DFT results

Task: estimate the CHGNet 0.3.0 (machine-learned potential) result for Al1 As1 In1 Sb1 (space group P3m1).
Answer: volume of the unit cell 235.3 Å³, number of formula units Z 2 and volume per atom 29.41 Å³

Q: What does PET-OMat-S+D3(BJ) (machine-learned potential) give for AlSI (space group P21/m)?
A: The cell volume (6 atoms) is 175.3 Å³.

Task: estimate the DFT-HSE06 result for ReRuRhGe (space group F-43m).
Answer: cell volume V 224.9 Å³, number of formula units Z 4 and volume per atom 14.06 Å³

Task: estimate the DFT-PBEsol result for GeO2 (space group P213).
Answer: cell volume (Z = 8) 387.8 Å³

Q: What does DFT-r2SCAN give for Mo5Si3C (space group P63/mcm)?
A: The volume of the unit cell (18 atoms) is 238.7 Å³.

Q: What does DFT-PBEsol give for Sr3Zr2O7 (space group I4/mmm)?
A: The unit cell volume (24 atoms) is 355.8 Å³ and the volume per atom is 14.83 Å³.

Q: What does DFT-r2SCAN give for Ag1 Al3 Zn6 (space group P3̄m1)?
A: The unit cell volume is 151.7 Å³, the number of atoms in the cell is 10 and the volume per atom is 15.17 Å³.

Task: estimate the DFT-r2SCAN result for Th (space group Fm-3m).
Answer: unit-cell volume 128.0 Å³, number of atoms in the cell 4 and volume per atom 32.01 Å³

Task: estimate the DFT-PBE result for Mn1 Ru1 Se4 (space group Cmmm).
Answer: volume of the conventional unit cell (Z = 2) 248.9 Å³ and volume per atom 20.74 Å³

Q: What does PET-OMat-S (machine-learned potential) give for Nb2 O5 (space group Pmmn)?
A: The conventional cell volume (14 atoms) is 205.8 Å³.

Task: estimate the AM05 result for Ba1 O6 Sr1 Ti2 (space group Amm2).
Answer: unit-cell volume 247.0 Å³, number of atoms in the cell 20 and volume per atom 12.35 Å³

Task: estimate the DFT-PBE result for Al1 La2 O6 Y1 (space group P4/mmm).
Answer: conventional cell volume (Z = 1) 136.4 Å³

Q: What does r2SCAN+D4 give for C₄H₃N₃ (space group Pc)?
A: The unit cell volume (Z = 2) is 208.8 Å³.

Task: estimate the PET-OMAD-S (machine-learned potential) result for In3 P2 (space group R3̄m).
Answer: unit-cell volume (hexagonal axes) 328.6 Å³ and number of formula units Z 3

Task: estimate the r2SCAN+rVV10 result for Pd1 Po2 Tl2 (space group Pbam).
Answer: conventional cell volume 302.8 Å³ and number of atoms in the cell 10

Task: estimate the HSEsol result for La3 Mg4 Sc1 (space group P4/mmm).
Answer: volume of the conventional unit cell (Z = 1) 229.0 Å³

Q: What does DFT-r2SCAN give for SrPb2Te2Se (space group C2)?
A: The cell volume V is 816.1 Å³, the number of atoms in the cell is 24 and the volume per atom is 34.00 Å³.

Q: What does DFT-r2SCAN give for Ca1 Na2 O6 Os1 (space group P2₁/c)?
A: The conventional cell volume is 252.0 Å³ and the number of formula units Z is 2.

Q: What does r2SCAN+rVV10 give for K2SnBi (space group Pbcm)?
A: The unit cell volume (Z = 4) is 582.2 Å³.

Task: estimate the PET-MAD-S 1.6 (machine-learned potential) result for Pd1 Pt1 Zr2 (space group Cmmm).
Answer: cell volume V 148.0 Å³ and number of atoms in the cell 8

Task: estimate the DFT-PBEsol result for BaMgO2 (space group P4/nmm).
Answer: unit cell volume 119.0 Å³ and number of atoms in the cell 8

Q: What does DFT (LDA) give for Cu1 Ta2 W2 (space group I4/mmm)?
A: The conventional cell volume is 154.0 Å³ and the number of formula units Z is 2.

Q: What does PET-OMat-S (machine-learned potential) give for Hf1 O4 Si1 (space group C2)?
A: The cell volume is 472.9 Å³, the number of formula units Z is 4 and the volume per atom is 19.71 Å³.

Task: estimate the DFT-r2SCAN result for Ge2 Ti2 Y1 (space group I4/mmm).
Answer: unit cell volume 191.9 Å³ and number of atoms in the cell 10

Q: What does r2SCAN+rVV10 give for CdI2-type GeTe₂?
A: The unit cell volume (Z = 1) is 85.05 Å³ and the volume per atom is 28.35 Å³.

Task: estimate the SevenNet-0 (machine-learned potential) result for In1 Zn1 (space group C2/m).
Answer: volume of the conventional unit cell (4 atoms) 88.76 Å³ and volume per atom 22.19 Å³

Q: What does DFT (LDA) give for PbCdSn2Se4 (space group P2/m)?
A: The cell volume V (Z = 1) is 201.0 Å³.

Q: What does MACE-MPA-0+D3(BJ) (machine-learned potential) give for Bi3SbSe6 (space group R-3m)?
A: The unit-cell volume (hexagonal axes) is 1667 Å³, the number of formula units Z is 6 and the volume per atom is 27.79 Å³.

Q: What does PET-OMat-S+D3(BJ) (machine-learned potential) give for Mg7SeTe6 (space group R-3m)?
A: The cell volume (hexagonal axes) is 1032 Å³ and the number of formula units Z is 3.

Q: What does DFT (LDA) give for Ge1 Mg4 Sn1 (space group P4/mmm)?
A: The cell volume is 135.6 Å³, the number of atoms in the cell is 6 and the volume per atom is 22.60 Å³.

Task: estimate the DFT-r2SCAN result for As4 Hf10 Nb1 Si20 Ta1 (space group P1̄).
Answer: volume of the conventional unit cell (72 atoms) 1183 Å³

Task: estimate the DFT-PBEsol result for Au3 O6 Sc1 Y2 (space group C2/m).
Answer: unit cell volume (Z = 2) 366.0 Å³